- Sn₂Ta₂O₇ [Fd3̄m, cubic]: r2SCAN+rVV10 magnetic moment 0.00 μB/formula unit
- CoCu [P4/mmm]: AM05 total spin moment per formula unit 1.72 μB
- Hf₇Au₁₀ [Cmce, orthorhombic]: r2SCAN meta-GGA magnetic moment 0.00 μB/formula unit
- KBaNb₂O₅F [P4/mmm, tetragonal]: r2SCAN meta-GGA total spin moment 0.00 μB per formula unit
- Ti₄Ir₂Co [R3̄m, rhombohedral]: HISS (remark: another spin order may be lower) total spin moment 0.95 μB per formula unit
- RaSr₂Ca [P4/mmm, tetragonal]: DFT (PBEsol) total spin moment per formula unit 0.00 μB
- U5IrBi3 [P63/mcm]: DFT (PBE) total spin moment 14.81 μB/formula unit
- Ge₃SeS₂ [C2/m, monoclinic]: r2SCAN+rVV10 magnetic moment 0.00 μB per formula unit
- CuS2Cl6 [P-1]: r2SCAN+rVV10 magnetic moment 0.00 μB per formula unit
- La₈CoNi₂Ir [P2/m, monoclinic]: r2SCAN meta-GGA net magnetic moment 0.00 μB/formula unit
- KGdSeS [P2/m, monoclinic]: LC-ωPBE (remark: another spin order may be lower) net moment 7.0 μB/formula unit
- O'3-sodium nickelate [C2/m, monoclinic]: r2SCAN+U (remark: in its own antiferromagnetic order) total spin moment 0.00 μB per formula unit
- Sr₃MoO₆ [P2₁/c, monoclinic]: r2SCAN meta-GGA net magnetic moment 0.00 μB per formula unit
- Y2Ru2Al [Immm]: r2SCAN meta-GGA net moment 0.00 μB/formula unit
- Cs₂NiF₅ [P4/mmm, tetragonal]: PBEsol+U magnetic moment per formula unit 0.00 μB
- InAl₃As₄ [P4̄3m, cubic]: r2SCAN+rVV10 total magnetic moment 0.00 μB/formula unit
- MoBO4 [I41/amd]: r2SCAN+U net moment 0.00 μB/formula unit
- rhombohedral antimony(III) selenide: rev-vdW-DF2 total spin moment per formula unit 0.00 μB
- Co₂Pd₂Ni₅ [C2/m, monoclinic]: DFT (PBEsol) total spin moment 7.55 μB/formula unit
- Ba₄NiSbO₈ [Cmmm, orthorhombic]: r2SCAN meta-GGA (remark: other calculations of this phase find no net moment) magnetic moment 1.00 μB per formula unit
- Pu₄As₃P [Pm3̄m, cubic]: HSE06 hybrid DFT (remark: another spin order may be lower) net magnetic moment per formula unit 19.92 μB
- iron(III) tantalate [C2/m, monoclinic]: r2SCAN meta-GGA (remark: other calculations of this phase find no net moment) net magnetic moment per formula unit 5.00 μB
- TiRhH [P4/mmm, tetragonal]: r2SCAN meta-GGA magnetic moment 0.00 μB/formula unit
- La₃Ru₄Cu₂Ga₉ [Cmmm, orthorhombic]: r2SCAN meta-GGA total spin moment 0.00 μB/formula unit